DFT results

Calculations on a (011̄2)-oriented surface of lithium lanthanum arsenide Li₃LaAs₂ (P3̄m1) (terminated by As over Li, from the bulk band edges) with HSE06 yield a surface electron affinity of 3.40 eV. With r2SCAN, we obtain for LaRu2SbN (Cmcm) an absorption of a small sphere in water (400 to 700 nm) of 13 μm²/μm³ and an absorption of a small sphere in water (700 to 1350 nm) of 4.9 μm²/μm³.